| Formula | Space group | Theory | Result |
|---|---|---|---|
| CuAgGa | No. 129 | r2SCAN | orbital-resolved DOS at EF for Cu 3d (eV⁻¹ per Cu atom) 0.081; orbital-resolved DOS at EF for Ag 4d (eV⁻¹ per Ag atom) 0.046; orbital-resolved DOS at EF for Ga 4s (eV⁻¹ per Ga atom) 0.097; orbital-resolved DOS at EF for Ga 4p (eV⁻¹ per Ga atom) 0.31 |
| CaCu4Ga8 | No. 139 | r2SCAN | orbital-resolved DOS at EF for Ca 3d (eV⁻¹ per Ca atom) 0.22; orbital-resolved DOS at EF for Cu 3d (eV⁻¹ per Cu atom) 0.091; orbital-resolved DOS at EF for Ga 4s (eV⁻¹ per Ga atom) 0.095; orbital-resolved DOS at EF for Ga 4p (eV⁻¹ per Ga atom) 0.21 |
| ordered HgTe0.75S0.25 | No. 160 | r²SCAN+rVV10 | orbital-resolved DOS at EF for Hg 5d (eV⁻¹ per Hg atom) 0.005; orbital-resolved DOS at EF for Te 5s (eV⁻¹ per Te atom) 0.00; orbital-resolved DOS at EF for Te 5p (eV⁻¹ per Te atom) 0.064; orbital-resolved DOS at EF for S 3p (eV⁻¹ per S atom) 0.008 |
| NaYbP2S6 | No. 2 | r2SCAN | orbital-resolved DOS at EF for Yb 5d (eV⁻¹ per Yb atom) 0.063; orbital-resolved DOS at EF for Yb 4f (eV⁻¹ per Yb atom) 2.95; orbital-resolved DOS at EF for P 3p (eV⁻¹ per P atom) 0.034; orbital-resolved DOS at EF for S 3p (eV⁻¹ per S atom) 0.34 |
| MnFeTe4 | P2/m | r²SCAN+rVV10 | orbital-resolved DOS at EF for Mn 3d (eV⁻¹ per Mn atom) 0.24; orbital-resolved DOS at EF for Fe 3d (eV⁻¹ per Fe atom) 0.44; orbital-resolved DOS at EF for Te 5s (eV⁻¹ per Te atom) 0.012; orbital-resolved DOS at EF for Te 5p (eV⁻¹ per Te atom) 0.48 |
| Mg2Pd4Ga3 | No. 12 | r2SCAN | orbital-resolved DOS at EF for Pd 4d (eV⁻¹ per Pd atom) 0.23; orbital-resolved DOS at EF for Ga 4s (eV⁻¹ per Ga atom) 0.076; orbital-resolved DOS at EF for Ga 4p (eV⁻¹ per Ga atom) 0.44 |
| Ni8Ga2B | No. 71 | r2SCAN | orbital-resolved DOS at EF for Ni 3d (eV⁻¹ per Ni atom) 0.65; orbital-resolved DOS at EF for Ga 4s (eV⁻¹ per Ga atom) 0.045; orbital-resolved DOS at EF for Ga 4p (eV⁻¹ per Ga atom) 0.22; orbital-resolved DOS at EF for B 2p (eV⁻¹ per B atom) 0.26 |
| YPt4Au8 | I4/mmm | r2SCAN | orbital-resolved DOS at EF for Y 4d (eV⁻¹ per Y atom) 0.21; orbital-resolved DOS at EF for Pt 5d (eV⁻¹ per Pt atom) 0.52; orbital-resolved DOS at EF for Au 5d (eV⁻¹ per Au atom) 0.13 |
| Nb3Ru4Ge | No. 166 | r2SCAN | orbital-resolved DOS at EF for Nb 4d (eV⁻¹ per Nb atom) 0.88; orbital-resolved DOS at EF for Ru 4d (eV⁻¹ per Ru atom) 0.67; orbital-resolved DOS at EF for Ge 4s (eV⁻¹ per Ge atom) 0.046; orbital-resolved DOS at EF for Ge 4p (eV⁻¹ per Ge atom) 0.12 |
| La2GaSi3 | Imm2 | r2SCAN | orbital-resolved DOS at EF for La 5d (eV⁻¹ per La atom) 0.42; orbital-resolved DOS at EF for La 4f (eV⁻¹ per La atom) 0.12; orbital-resolved DOS at EF for Ga 4s (eV⁻¹ per Ga atom) 0.085; orbital-resolved DOS at EF for Ga 4p (eV⁻¹ per Ga atom) 0.17; orbital-resolved DOS at EF for Si 3p (eV⁻¹ per Si atom) 0.17 |
| thorium monophosphide | No. 225 | r2SCAN | orbital-resolved DOS at EF for Th 6d (eV⁻¹ per Th atom) 0.67; orbital-resolved DOS at EF for Th 5f (eV⁻¹ per Th atom) 0.38; orbital-resolved DOS at EF for P 3p (eV⁻¹ per P atom) 0.091 |
| Hg3TeS2 | No. 9 | r²SCAN+rVV10 | orbital-resolved DOS at EF for Hg 5d (eV⁻¹ per Hg atom) 0.001; orbital-resolved DOS at EF for Te 5s (eV⁻¹ per Te atom) 0.00; orbital-resolved DOS at EF for Te 5p (eV⁻¹ per Te atom) 0.011; orbital-resolved DOS at EF for S 3p (eV⁻¹ per S atom) 0.006 |
| Ba2Mg12Au7 | No. 174 | r2SCAN | orbital-resolved DOS at EF for Ba 5d (eV⁻¹ per Ba atom) 1.00; orbital-resolved DOS at EF for Au 5d (eV⁻¹ per Au atom) 0.046 |
| La6Au2CO | No. 14 | r2SCAN | orbital-resolved DOS at EF for La 5d (eV⁻¹ per La atom) 0.71; orbital-resolved DOS at EF for La 4f (eV⁻¹ per La atom) 0.059; orbital-resolved DOS at EF for Au 5d (eV⁻¹ per Au atom) 0.066; orbital-resolved DOS at EF for C 2p (eV⁻¹ per C atom) 0.098; orbital-resolved DOS at EF for O 2p (eV⁻¹ per O atom) 0.022 |
| Ca2RhHfO6 | P21/c | r2SCAN | orbital-resolved DOS at EF for Ca 3d (eV⁻¹ per Ca atom) 0.018; orbital-resolved DOS at EF for Rh 4d (eV⁻¹ per Rh atom) 0.94; orbital-resolved DOS at EF for Hf 5d (eV⁻¹ per Hf atom) 0.014; orbital-resolved DOS at EF for O 2p (eV⁻¹ per O atom) 0.11 |
| Sc4RhPd2Au | R-3m | r2SCAN | orbital-resolved DOS at EF for Sc 3d (eV⁻¹ per Sc atom) 0.63; orbital-resolved DOS at EF for Rh 4d (eV⁻¹ per Rh atom) 0.27; orbital-resolved DOS at EF for Pd 4d (eV⁻¹ per Pd atom) 0.20; orbital-resolved DOS at EF for Au 5d (eV⁻¹ per Au atom) 0.12 |
| Hf4AlC2P | No. 187 | r2SCAN | orbital-resolved DOS at EF for Hf 5d (eV⁻¹ per Hf atom) 0.56; orbital-resolved DOS at EF for Al 3p (eV⁻¹ per Al atom) 0.17; orbital-resolved DOS at EF for C 2p (eV⁻¹ per C atom) 0.068; orbital-resolved DOS at EF for P 3p (eV⁻¹ per P atom) 0.23 |
| TaCu | Pmmn | r2SCAN | orbital-resolved DOS at EF for Ta 5d (eV⁻¹ per Ta atom) 0.65; orbital-resolved DOS at EF for Cu 3d (eV⁻¹ per Cu atom) 0.089 |
| VTe3 | No. 63 | r²SCAN+rVV10 | orbital-resolved DOS at EF for V 3d (eV⁻¹ per V atom) 0.67; orbital-resolved DOS at EF for Te 5s (eV⁻¹ per Te atom) 0.012; orbital-resolved DOS at EF for Te 5p (eV⁻¹ per Te atom) 0.26 |
| Sc6Ge2SbSe3 | No. 12 | r2SCAN | orbital-resolved DOS at EF for Sc 3d (eV⁻¹ per Sc atom) 0.34; orbital-resolved DOS at EF for Ge 4s (eV⁻¹ per Ge atom) 0.001; orbital-resolved DOS at EF for Ge 4p (eV⁻¹ per Ge atom) 0.071; orbital-resolved DOS at EF for Sb 5s (eV⁻¹ per Sb atom) 0.001; orbital-resolved DOS at EF for Sb 5p (eV⁻¹ per Sb atom) 0.076; orbital-resolved DOS at EF for Se 4p (eV⁻¹ per Se atom) 0.038 |
| YIr4Si2 | P42/mnm | r2SCAN | orbital-resolved DOS at EF for Y 4d (eV⁻¹ per Y atom) 0.18; orbital-resolved DOS at EF for Ir 5d (eV⁻¹ per Ir atom) 0.61; orbital-resolved DOS at EF for Si 3p (eV⁻¹ per Si atom) 0.13 |
| NdRuSi3 | I4mm | r2SCAN | orbital-resolved DOS at EF for Nd 5d (eV⁻¹ per Nd atom) 0.28; orbital-resolved DOS at EF for Ru 4d (eV⁻¹ per Ru atom) 0.49; orbital-resolved DOS at EF for Si 3p (eV⁻¹ per Si atom) 0.20 |
| Pd7InAs2Te2 | No. 139 | r2SCAN | orbital-resolved DOS at EF for Pd 4d (eV⁻¹ per Pd atom) 0.15; orbital-resolved DOS at EF for In 5s (eV⁻¹ per In atom) 0.072; orbital-resolved DOS at EF for In 5p (eV⁻¹ per In atom) 0.18; orbital-resolved DOS at EF for As 4s (eV⁻¹ per As atom) 0.016; orbital-resolved DOS at EF for As 4p (eV⁻¹ per As atom) 0.34; orbital-resolved DOS at EF for Te 5s (eV⁻¹ per Te atom) 0.020 |
| Ba2PdCuSn4 | No. 38 | r2SCAN | orbital-resolved DOS at EF for Ba 5d (eV⁻¹ per Ba atom) 0.43; orbital-resolved DOS at EF for Pd 4d (eV⁻¹ per Pd atom) 0.22; orbital-resolved DOS at EF for Cu 3d (eV⁻¹ per Cu atom) 0.15; orbital-resolved DOS at EF for Sn 5s (eV⁻¹ per Sn atom) 0.045; orbital-resolved DOS at EF for Sn 5p (eV⁻¹ per Sn atom) 0.45 |
| Ba2Sr3Si7 | No. 189 | r2SCAN | orbital-resolved DOS at EF for Ba 5d (eV⁻¹ per Ba atom) 0.26; orbital-resolved DOS at EF for Sr 4d (eV⁻¹ per Sr atom) 0.25; orbital-resolved DOS at EF for Si 3p (eV⁻¹ per Si atom) 0.14 |
| HfZr2Ir2In3 | No. 38 | r2SCAN | orbital-resolved DOS at EF for Hf 5d (eV⁻¹ per Hf atom) 0.30; orbital-resolved DOS at EF for Zr 4d (eV⁻¹ per Zr atom) 0.37; orbital-resolved DOS at EF for Ir 5d (eV⁻¹ per Ir atom) 0.38; orbital-resolved DOS at EF for In 5s (eV⁻¹ per In atom) 0.021; orbital-resolved DOS at EF for In 5p (eV⁻¹ per In atom) 0.16 |
| CoRuZnGe | No. 216 | r2SCAN | orbital-resolved DOS at EF for Co 3d (eV⁻¹ per Co atom) 0.40; orbital-resolved DOS at EF for Ru 4d (eV⁻¹ per Ru atom) 0.37; orbital-resolved DOS at EF for Zn 3d (eV⁻¹ per Zn atom) 0.017; orbital-resolved DOS at EF for Ge 4s (eV⁻¹ per Ge atom) 0.021; orbital-resolved DOS at EF for Ge 4p (eV⁻¹ per Ge atom) 0.13 |
| Ba5H4S2 | R-3m | r²SCAN+rVV10 | orbital-resolved DOS at EF for Ba 5d (eV⁻¹ per Ba atom) 0.65; orbital-resolved DOS at EF for H 1s (eV⁻¹ per H atom) 0.024; orbital-resolved DOS at EF for S 3p (eV⁻¹ per S atom) 0.039 |
| CuNiTe4 | C2/m | r2SCAN | orbital-resolved DOS at EF for Cu 3d (eV⁻¹ per Cu atom) 0.16; orbital-resolved DOS at EF for Ni 3d (eV⁻¹ per Ni atom) 0.45; orbital-resolved DOS at EF for Te 5s (eV⁻¹ per Te atom) 0.021; orbital-resolved DOS at EF for Te 5p (eV⁻¹ per Te atom) 0.45 |
| Ti3NiIr2ZnAl2 | No. 38 | r2SCAN | orbital-resolved DOS at EF for Ti 3d (eV⁻¹ per Ti atom) 0.69; orbital-resolved DOS at EF for Ni 3d (eV⁻¹ per Ni atom) 0.49; orbital-resolved DOS at EF for Ir 5d (eV⁻¹ per Ir atom) 0.25; orbital-resolved DOS at EF for Zn 3d (eV⁻¹ per Zn atom) 0.010; orbital-resolved DOS at EF for Al 3p (eV⁻¹ per Al atom) 0.39 |
| Sn3Te2Se | No. 164 | r²SCAN+rVV10 | orbital-resolved DOS at EF for Sn 5s (eV⁻¹ per Sn atom) 0.001; orbital-resolved DOS at EF for Sn 5p (eV⁻¹ per Sn atom) 0.006; orbital-resolved DOS at EF for Te 5s (eV⁻¹ per Te atom) 0.002; orbital-resolved DOS at EF for Te 5p (eV⁻¹ per Te atom) 0.002; orbital-resolved DOS at EF for Se 4p (eV⁻¹ per Se atom) 0.002 |
| Ni5PtAl2 | No. 55 | r2SCAN | orbital-resolved DOS at EF for Ni 3d (eV⁻¹ per Ni atom) 0.56; orbital-resolved DOS at EF for Pt 5d (eV⁻¹ per Pt atom) 0.24; orbital-resolved DOS at EF for Al 3p (eV⁻¹ per Al atom) 0.13 |